First-principles data

Q: What does PBE give for Ba2LaTaO6 (R-3)?
A: The unit-cell volume (hexagonal axes, 30 atoms) is 496.8 Å³ and the volume per atom is 16.56 Å³.

Task: estimate the r²SCAN+rVV10 result for Ag$_2$MgSiSe$_4$ (I-42m, tetragonal).
Answer: unit cell volume 397.0 Å³ and number of atoms in the cell 16